crystal & symmetry & system & functional & result & experiment \\
\hline
rock-salt GaN & Fm-3m & (100) surface & HSE06, as a correction to r2SCAN+rVV10 & surface ionisation potential at the HSE06 level 5.15 eV; depth of the HSE06 conduction band edge below the vacuum level at the most stable surface 3.00 eV & GaN (P63mc): surface ionisation energy = 7.5 eV (p-type; sum of electron affinity and band gap), surface electron affinity = 4.06 eV (approximate) \\
cubic ordered CdTe$_{0.25}$S$_{0.75}$ & No. 215 & (110)-oriented surface & HSE06, as a correction to r2SCAN+rVV10 & surface ionisation potential at the HSE06 level 6.26 eV; depth of the HSE06 conduction band edge below the vacuum level at the most stable surface 4.57 eV & - \\
trigonal O$_{6}$PbTi$_{2}$ & No. 162 & (10$\bar{1}$1)-oriented surface & HSE06, as a correction to r2SCAN+rVV10 & surface ionisation potential at the HSE06 level 8.40 eV; depth of the HSE06 conduction band edge below the vacuum level at the most stable surface 5.92 eV & - \\
NaBiTiO4 & Pca21 & (010) surface & HSE06, as a correction to r2SCAN+rVV10 & surface ionisation potential at the HSE06 level 5.54 eV; E$_{vac}$ − E$_{C}$ (HSE06) 1.67 eV & - \\
LiZn2V3O8 & C2/m & (20-1) surface & HSE06, as a correction to r2SCAN+rVV10 & surface ionisation potential at the HSE06 level 4.60 eV; depth of the HSE06 conduction band edge below the vacuum level at the most stable surface 2.67 eV & - \\